Calculated properties

[DFT-r2SCAN] ZnGa2SnN4 in Pna2_1: net magnetic moment = 0.00 μB/atom
[DFT-r2SCAN] YCu4P2 in P4_2/mnm: plasma energy in r2SCAN = 4.25 eV, resistivity at 300 K of a square wire 8 nm wide in r2SCAN = 32.3 μΩ cm, phonon-limited resistivity at 77 K by Ziman's formula = 2.23 μΩ cm, Drude lifetime of the electrons at 300 K in r2SCAN = 15.8 fs, rise of the phonon-limited resistivity with temperature at 300 K in r2SCAN = 0.381 % per K, ratio of the highest to the lowest resistivity by direction in r2SCAN = 1.21
[DFT-r2SCAN] Ca2Pt6As in C2/m: states at the Fermi level = 0.47 per eV per atom
[r2SCAN+rVV10 and r2SCAN] Sr2ZnBiSb in Cmc21: elastic constant (C11) = 82.4 GPa, elastic constant (C12) = 27.2 GPa, elastic constant (C13) = 26.1 GPa, elastic constant (C22) = 63.0 GPa, elastic constant (C23) = 25.2 GPa, elastic constant (C33) = 41.5 GPa
[DFT-r2SCAN] RuGe in Pnma: nearest neighbours (Ru–Ge) = 2.50 Å
[HSE06 (with r2SCAN's spin-orbit coupling added)] Pb7ZnTi8O24 in Pm-3m, gap: HSE06, wavelength: 589, thickness: 500: calculated band gap with spin-orbit coupling = 2.34 eV, calculated excess of the least direct gap over the band gap with spin-orbit coupling = 0.35 eV
[DFT-r2SCAN] Sc5Rh2Al4 in Pbam: plasma frequency = 2.74 eV, rms Fermi velocity = 3.38 ×10⁵ m/s, resistivity times mean free path = 23.8 ×10⁻¹⁶ Ω m², lowest plasma frequency = 2.11 eV, highest plasma frequency = 3.49 eV, resistivity times mean free path along best axis = 16.1 ×10⁻¹⁶ Ω m²
[r2SCAN+U] CsFeAlF6 in Pnma: energy above hull = 0.0 meV/atom, density = 4.17 g/cm³